Simulation summary

According to r²SCAN, RbSr(CO3)F [No. 187] has a magnitude of C_Q(O) of 6.94 MHz, a highest pure quadrupole resonance frequency of oxygen of 1.86 MHz, a principal EFG component V_zz at the F site of -0.174 ×10²¹ V/m² and an EFG asymmetry parameter η at the F site of 0.00. At the r²SCAN+rVV10 level, B3ON2F [No. 4] shows a bulk modulus B of 48 GPa. At the HSE06 level, a neutral Nb vacancy in LaHfNbN3 [P21/m] (24-atom cell, from the pure elements) (remark: doubtful: it includes the strain energy of another functional's geometry) shows a formation enthalpy of 3.0 eV. At the r²SCAN level, Nb10Si6B [P-31m] shows a Re(ε) at 633 nm of 0.93 and an optical dielectric constant (imaginary part, 633 nm) of 24. At the r²SCAN level, Hf2RhIr [No. 63] shows an intensity reflection coefficient at 450 nm of 42 %, an intensity reflection coefficient at 550 nm of 48 %, an intensity reflection coefficient at 633 nm of 53 % and an intensity reflection coefficient at 650 nm of 54 %. At the r²SCAN+rVV10 level, the TiSb2 (101) (I4/mcm)/TbN (100) (Fm-3m) interface shows a d_min (film–substrate) of 1.91 Å and an interface dipole Δ of 1.53 eV. At the r²SCAN level, Rb2GaF5 [P4/mmm] shows an electron effective mass m* of 0.57 mₑ. According to rSCAN, CaY2SnN [No. 123] has an enthalpy of formation of -1.2 eV/atom. According to r²SCAN and r²SCAN+rVV10, Ca4As2Te [No. 227] has a high-frequency relative permittivity of 5.17, an ionic contribution to the dielectric constant of 3.80, a refractive index n of 2.27, a n_max − n_min of 0.000, a sub-gap reflectivity R of 0.151 and an electronic polarizability volume of 33.8 Å³ per formula unit. According to r²SCAN+rVV10, Bi4As2Se3 [P-3m1] has a mean atoms-in-molecules (AIM) basin volume for Bi of 25.2 Å^3, a mean atoms-in-molecules (AIM) basin volume for As of 27.8 Å^3 and a mean atoms-in-molecules (AIM) basin volume for Se of 31.9 Å^3. According to r²SCAN, the 121Sb Mössbauer spectrum of Pd8InSb2 [C2/m] has an isomer shift at Sb nuclei (InSb standard) of 1.09 mm/s, a Sb quadrupole coupling constant of 3.71 mm/s, a principal EFG component V_zz at the Sb site of -8.45 ×10²¹ V/m² and an EFG asymmetry parameter η at the Sb site of 0.42. At the r²SCAN level, K2Cr2NpS6 [No. 12] shows a nearest-neighbour bond length d(Cr–S) of 2.45 Å, a nearest-neighbour bond length d(Np–S) of 2.68 Å and a nearest-neighbour bond length d(K–S) of 3.12 Å. At the r²SCAN+U level, Tl3PbNi2F9 [No. 164] shows an electron effective mass m* of 0.82 mₑ. At the r²SCAN level, ScIn2AlO6 [No. 146] shows a volume per atom of 11 Å3/atom. According to r²SCAN, MgNiRhGe [No. 216] has a volume-specific absorption cross-section σ_abs/V of a small sphere in H₂O (400–700 nm) of 19 μm²/μm³ and a volume-specific absorption cross-section σ_abs/V of a small sphere in H₂O (700–1350 nm) of 9.7 μm²/μm³. According to PBEsol, YCu6Sb [P4/mmm] (remark: doubtful: the cell is unstable against strain in DFT) has a C11 of 102.4 GPa, a C12 of 122.2 GPa, a C13 of 90.97 GPa, a C33 of 156.9 GPa and a C44 of 25.99 GPa. According to r²SCAN, SrY2Si3O10 [No. 2] (calculated at 600 K) has a third-order anharmonic force in classically sampled thermal configurations as a percent of the harmonic force of 19, a 4ph percentage of the scattering rate of heat-carrying modes of 17 and a wave-like tunneling share of κ_L in percent of 35. At the r²SCAN level, YIr2Si2 [No. 139] shows a plasma energy ħω_p along a of 3.9 eV and a ħω_p,c of 5.5 eV. At the BEEF-vdW level, MnAu5Al [No. 123] shows a density of states within about 0.4 eV of the Fermi energy of 0.379 states/eV per atom and a largest atomic spin magnetic moment of 4.170 Bohr magnetons. According to r²SCAN+rVV10, UTeI [No. 59] has a magnetic moment of 0.0 μB/atom. According to r²SCAN and r²SCAN+rVV10, SiP2S6 [No. 146] has a largest component of the Pockels tensor of 1.68 pm/V, a maximum electro-optic figure of merit n³r of 33.8 pm/V and a largest electro-optic n³r normalised to the permittivity along the field of 2.77 pm/V. At the r²SCAN+U+rVV10 level, manganese chromite [No. 227] shows a theoretical density of 4.95 g/cm^3 and a formation energy ΔE_cp relative to the most competing phases of -45 meV atom⁻¹. In experiments on MnCr2O4 (Fd-3m), the density is 4.97 g/cm³ (cubic, 293 K). At the r²SCAN level, Ba2NiPdZn6 [Fm-3m] shows a volume per atom of 22 Å3/atom. At the r²SCAN level, Sc5SiSe5 [C2/m] shows a width of the hyperbolic frequency range of 0.00 eV and an avg. Im ε_inter for λ from 800 to 2500 nm of 3.8. At the r²SCAN+rVV10 level, R-3m Y2C(0001) on Pnma MoO3(100) shows a d_min (film–substrate) of 2.22 Å and an interface dipole Δ of -2.63 eV. According to r²SCAN, ZrPd4Zn3 [No. 166] has an absorptive part of the interband relative permittivity at 0.5 eV of 69, an absorptive part of the interband relative permittivity at 0.75 eV of 47, an absorptive part of the interband relative permittivity at 1 eV of 26, an absorptive part of the interband relative permittivity at 1.25 eV of 19, an absorptive part of the interband relative permittivity at 1.5 eV of 12 and an absorptive part of the interband relative permittivity at 2 eV of 15. At the r²SCAN level, ZrVP [No. 62] shows an absorptive part of the interband relative permittivity at 0.5 eV of 68, an absorptive part of the interband relative permittivity at 0.75 eV of 49, an absorptive part of the interband relative permittivity at 1 eV of 39, an absorptive part of the interband relative permittivity at 1.25 eV of 32, an absorptive part of the interband relative permittivity at 1.5 eV of 26 and an absorptive part of the interband relative permittivity at 2 eV of 22. According to r²SCAN, TbMoO4F [No. 14] has a high-frequency relative permittivity of 3.49, an ionic contribution to the dielectric constant of 6.34, a refractive index n of 1.87, a n_max − n_min of 0.048, a sub-gap reflectivity R of 0.092 and an electronic polarizability volume of 10.7 Å³ per formula unit. According to r²SCAN+U, YFe3(BO3)4 [P3121] has a mean atoms-in-molecules (AIM) basin volume for Y of 12.6 Å^3, a mean atoms-in-molecules (AIM) basin volume for Fe of 7.6 Å^3, a mean atoms-in-molecules (AIM) basin volume for B of 1.5 Å^3 and a mean atoms-in-molecules (AIM) basin volume for O of 13.1 Å^3. At the HSE06 + SOC level, hole-type charge carriers in Ge2Sb2Se5 [No. 164] shows a Seebeck coefficient at 900 K and a carrier concentration of 1e+18 cm⁻³ of 125 μV K⁻¹, a Seebeck coefficient at 900 K and a carrier concentration of 1e+19 cm⁻³ of 361 μV K⁻¹, a Seebeck coefficient at 900 K and a carrier concentration of 1e+20 cm⁻³ of 245 μV K⁻¹ and a Seebeck coefficient at 900 K and a carrier concentration of 1e+21 cm⁻³ of 104 μV K⁻¹. At the r²SCAN+rVV10 level, KCd4P3 [R-3m] shows a calculated bandgap energy of 0.3 eV. According to r²SCAN+rVV10, glassy 66SnO2–18WO3–16GeO2 (mol%) (remark: a learned potential made the glass; this method failed its lab check; its conductivities tend to be low) has an Allen–Feldman thermal conductivity κ_AF at T = 600 K of 0.688 W/m·K.